Calculated properties

When zinc silicon diarsenide (No. 160) is calculated with PET-OMat-S (machine-learned potential), the formation energy from the elements is -0.10 eV/atom. In experiments on ZnSiAs2 (I-42d), the formation enthalpy is -92.9 kJ/mol.
We ran DFT-r2SCAN on Y3Si6N11 (No. 100) and found that its formation energy from the elements is -1.53 eV/atom.
When Ra3SnO (No. 74) is calculated with DFT-HSE06, the formation energy from the elements is -1.28 eV/atom.
When Li2MoO3(TeO3) (No. 14) is calculated with revPBE+D3, the formation energy from the elements is -1.75 eV/atom.